{"formula": "CaMg2Ag2", "sg": "I4/mmm", "xc": "HSE06", "cell volume (Z = 2) [Å³]": 238.8}
{"formula": "orthorhombic Ba4AgO", "sg": "Cmcm, #63", "xc": "r2SCAN", "cell volume [Å³]": 1079, "number of formula units Z": 4}
{"formula": "orthorhombic PbZrO3", "sg": "Amm2, #38", "xc": "LDA", "volume of the unit cell [Å³]": 140.8, "number of atoms in the cell": 10, "volume per atom [Å³]": 14.08}
{"formula": "monoclinic ordered PbSnTe0.5S0.5Se", "sg": "Pm, #6", "xc": "HISS", "unit cell volume (8 atoms) [Å³]": 237.7}